DFT results

CaNi(SeO4)2 (space group R-3, no. 148) was studied in r²SCAN+U, where its effective density of valence states at 300 K equals 3.7e+20 per cm³, its distance to the next valence band of its spin equals 0.07 eV and its distance to the valence top of the other spin equals 0.21 eV. FeCrF5 (space group P-1) was studied in r²SCAN+U, where its effective density of valence states at 300 K equals 1.7e+21 per cm³, its distance to the next valence band of its spin equals 0.02 eV and its distance to the valence top of the other spin equals 1.17 eV. Within r²SCAN+rVV10, AgCu2PuCl8 (space group P-1, no. 2) is found to have an effective density of valence states at 300 K of 4.1e+20 per cm³, a distance to the next valence band of its spin of 0.00 eV and a distance to the valence top of the other spin of 0.09 eV. Within r²SCAN+U+rVV10, KVCl4 (space group I41/amd) is found to have an effective density of valence states at 300 K of 5.2e+20 per cm³, a distance to the next valence band of its spin of 0.00 eV and a distance to the valence top of the other spin of 1.66 eV. Li4Y3PuTe8 (space group R-3m, no. 166) was studied in r²SCAN+rVV10, where its effective density of valence states at 300 K equals 5.1e+18 per cm³, its distance to the next valence band of its spin equals 0.19 eV and its distance to the valence top of the other spin equals 0.37 eV. Rb3VBr6 (space group P21/c, no. 14) was studied in r²SCAN+U+rVV10, where its effective density of valence states at 300 K equals 5.8e+20 per cm³, its distance to the next valence band of its spin equals 0.00 eV and its distance to the valence top of the other spin equals 0.38 eV. Within r²SCAN+U, Al2CrO5 (space group C2/c, no. 15) is found to have an effective density of valence states at 300 K of 3.2e+20 per cm³, a distance to the next valence band of its spin of 0.01 eV and a distance to the valence top of the other spin of 0.65 eV. Within r²SCAN, Pb2RhF8 (space group P-1) is found to have an effective density of valence states at 300 K of 5e+19 per cm³, a distance to the next valence band of its spin of 0.15 eV and a distance to the valence top of the other spin of 0.17 eV. MnBPO4(OH)2 (space group P3221, no. 154) was studied in r²SCAN+U, where its effective density of valence states at 300 K equals 8.7e+20 per cm³, its distance to the next valence band of its spin equals 0.00 eV and its distance to the valence top of the other spin equals 0.14 eV. Within r²SCAN+U, Bi6CoO8(SO4)2 (space group C2, no. 5) is found to have an effective density of valence states at 300 K of 3.1e+20 per cm³, a distance to the next valence band of its spin of 0.50 eV and a distance to the valence top of the other spin of 0.49 eV. Co2FeSnO6 (space group R3, no. 146) was studied in r²SCAN+U, where its effective density of valence states at 300 K equals 3.3e+20 per cm³, its distance to the next valence band of its spin equals 0.12 eV and its distance to the valence top of the other spin equals 0.10 eV. Ac2MnInO6 (space group C2/m) was studied in r²SCAN+U, where its effective density of valence states at 300 K equals 1.9e+19 per cm³, its distance to the next valence band of its spin equals 1.66 eV and its distance to the valence top of the other spin equals 1.53 eV. Within r²SCAN, Cs2TlYbF6 (space group Fm-3m) is found to have an effective density of valence states at 300 K of 1.2e+20 per cm³, a distance to the next valence band of its spin of 0.12 eV and a distance to the valence top of the other spin of 0.29 eV. FrEuCl3 (space group I4/mcm, no. 140) was studied in r²SCAN+rVV10, where its effective density of valence states at 300 K equals 1.3e+21 per cm³ and its distance to the next valence band of its spin equals 0.00 eV. Mn2Sc2O7 (space group Fd-3m) was studied in r²SCAN+U, where its effective density of valence states at 300 K equals 1.3e+20 per cm³, its distance to the next valence band of its spin equals 0.00 eV and its distance to the valence top of the other spin equals 0.05 eV. Within r²SCAN+U+rVV10, TlMnSn2Cl8 (space group P-1) is found to have an effective density of valence states at 300 K of 3.4e+19 per cm³, a distance to the next valence band of its spin of 0.30 eV and a distance to the valence top of the other spin of 0.00 eV. K2In2RuO6 (space group C2/m, no. 12) was studied in r²SCAN, where its effective density of valence states at 300 K equals 2.5e+20 per cm³, its distance to the next valence band of its spin equals 1.81 eV and its distance to the valence top of the other spin equals 0.69 eV. Within r²SCAN+rVV10, GdAt2Br (space group C2/m, no. 12) is found to have an effective density of valence states at 300 K of 2.7e+19 per cm³ and a distance to the next valence band of its spin of 0.49 eV. SrNpVO6 (space group P312, no. 149) was studied in r²SCAN, where its effective density of valence states at 300 K equals 5.2e+19 per cm³, its distance to the next valence band of its spin equals 1.04 eV and its distance to the valence top of the other spin equals 1.95 eV. Na3Bi2MnSe6 (space group P-1) was studied in r²SCAN+rVV10, where its effective density of valence states at 300 K equals 3.4e+19 per cm³, its distance to the next valence band of its spin equals 0.11 eV and its distance to the valence top of the other spin equals 0.07 eV. Within r²SCAN+U, AlVF5 (space group Immm) is found to have an effective density of valence states at 300 K of 1.2e+21 per cm³ and a distance to the next valence band of its spin of 0.06 eV. Within r²SCAN+rVV10, Rb3YNp2Se6 (space group C2/m, no. 12) is found to have an effective density of valence states at 300 K of 3e+19 per cm³, a distance to the next valence band of its spin of 0.08 eV and a distance to the valence top of the other spin of 1.59 eV. Ag(BF4)2 (space group C2/m, no. 12) was studied in r²SCAN+rVV10, where its effective density of valence states at 300 K equals 1.7e+20 per cm³, its distance to the next valence band of its spin equals 0.35 eV and its distance to the valence top of the other spin equals 0.21 eV. Within r²SCAN+rVV10, C16H16CuN2O10 (space group P-1, no. 2) is found to have an effective density of valence states at 300 K of 5.8e+20 per cm³, a distance to the next valence band of its spin of 0.50 eV and a distance to the valence top of the other spin of 0.35 eV. Li2WF6 (space group P42/mnm) was studied in r²SCAN+U, where its effective density of valence states at 300 K equals 1.6e+20 per cm³ and its distance to the next valence band of its spin equals 0.00 eV. U2H2I3Br (space group P3m1, no. 156) was studied in r²SCAN+rVV10, where its effective density of valence states at 300 K equals 4.4e+20 per cm³, its distance to the next valence band of its spin equals 0.08 eV and its distance to the valence top of the other spin equals 0.00 eV. Mn2OF3 (space group Imma, no. 74) was studied in r²SCAN+U, where its effective density of valence states at 300 K equals 2e+20 per cm³, its distance to the next valence band of its spin equals 0.31 eV and its distance to the valence top of the other spin equals 1.93 eV. Within r²SCAN, SrCuSi4O10 (space group P4/ncc) is found to have an effective density of valence states at 300 K of 1e+21 per cm³, a distance to the next valence band of its spin of 0.00 eV and a distance to the valence top of the other spin of 0.67 eV. Within r²SCAN+rVV10, Na2LiNp3Se6 (space group C2/m, no. 12) is found to have an effective density of valence states at 300 K of 4.7e+19 per cm³, a distance to the next valence band of its spin of 0.09 eV and a distance to the valence top of the other spin of 1.71 eV. Within r²SCAN+rVV10, ordered K0.5Na0.5NpBr4 (space group P-1, no. 2) is found to have an effective density of valence states at 300 K of 1.8e+20 per cm³, a distance to the next valence band of its spin of 0.05 eV and a distance to the valence top of the other spin of 1.91 eV. Within r²SCAN+U, Ce2Br5 (space group P21/m, no. 11) is found to have an effective density of valence states at 300 K of 1.1e+20 per cm³ and a distance to the next valence band of its spin of 0.00 eV. Within r²SCAN+U, Sr2Co3O8 (space group P-1) is found to have an effective density of valence states at 300 K of 8.9e+19 per cm³, a distance to the next valence band of its spin of 0.09 eV and a distance to the valence top of the other spin of 0.14 eV.